Simulation summary

formula & symmetry & functional & result \\
\hline
HfZrBr8 & P2 & PBE+D3(BJ) & cell volume V 321.9 Å³; number of formula units Z 1 \\
K2AgFeF6 & I4/mmm & PBE+U & cell volume V 331.4 Å³; number of atoms in the cell 20; volume per atom 16.57 Å³ \\